Within vdW-DF-cx, AgAcOS [P4/nmm, no. 129] is found to have a unit cell volume (8 atoms) of 154.1 Å³.
Within DFT-r2SCAN, CuLuSbF [P4/nmm, no. 129] is found to have a cell volume V (Z = 2) of 138.1 Å³.
NiCd₇Cu₁₆O₃₂ [I-4, no. 82] was studied in r²SCAN+U, where its unit cell volume equals 1178 Å³ and its number of formula units Z equals 2.
Co₅Fe₃ [Amm2, no. 38] was studied in PET-OMat-S (machine-learned potential), where its volume of the unit cell equals 172.7 Å³ and its number of formula units Z equals 2.